{"compound": "MgTaN₂", "space_group": "P6₃/mmc", "method": "r2SCAN", "remark": "the magnetic order is undecided", "total magnetic moment [μB/formula unit]": 0.7}
{"compound": "MoTlO₄", "space_group": "Cmmm", "method": "MS2", "remark": "another spin order may be lower", "total magnetic moment [μB/formula unit]": 1.00}
{"compound": "AgTiVO₅", "space_group": "Cc", "method": "r2SCAN+rVV10", "total magnetic moment [μB/formula unit]": 0.00}
{"compound": "TbFeSi", "space_group": "P4/nmm", "method": "r2SCAN", "remark": "4f moments left out", "total magnetic moment [μB/formula unit]": 0.00}
{"compound": "BaPd₅Sn₃", "space_group": "Cmcm", "method": "r2SCAN", "total magnetic moment [μB/formula unit]": 0.00}
{"compound": "hafnium monoboride (HfB)", "space_group": "I4₁/amd", "method": "r2SCAN", "total magnetic moment [μB/formula unit]": 0.00}
{"compound": "GeRuSe", "space_group": "Pmn2₁", "method": "r2SCAN+rVV10", "total magnetic moment [μB/formula unit]": 0.00}
{"compound": "CoCrF6", "space_group": "R-3", "method": "r2SCAN", "remark": "not the ground state", "total magnetic moment [μB/formula unit]": 6.21}
{"compound": "RuInF₆", "space_group": "R-3m", "method": "rev-vdW-DF2", "remark": "not the ground state", "total magnetic moment [μB/formula unit]": 3.00}
{"compound": "Mg2GaCr3S8", "space_group": "R-3m", "method": "r2SCAN", "total magnetic moment [μB/formula unit]": 0.00}
{"compound": "VSn3Se5Te3", "space_group": "P3m1", "method": "HSE03", "remark": "another spin order may be lower", "total magnetic moment [μB/formula unit]": 1.31}
{"compound": "Mg₃Sc₄Rh", "space_group": "P4/mmm", "method": "r2SCAN", "remark": "doubtful", "total magnetic moment [μB/formula unit]": 0.33}
{"compound": "SrCoSeO₆", "space_group": "P312", "method": "PBEsol", "remark": "another spin order may be lower", "total magnetic moment [μB/formula unit]": 1.00}
{"compound": "BaCaZn", "space_group": "P-3m1", "method": "r2SCAN", "remark": "the magnetic order is undecided", "total magnetic moment [μB/formula unit]": 0.2}
{"compound": "BaTeO3", "space_group": "R3c", "method": "HSE06", "total magnetic moment [μB/formula unit]": 0.00}
{"compound": "Sc₃Sb₂Te", "space_group": "Immm", "method": "r2SCAN+rVV10", "total magnetic moment [μB/formula unit]": 0.00}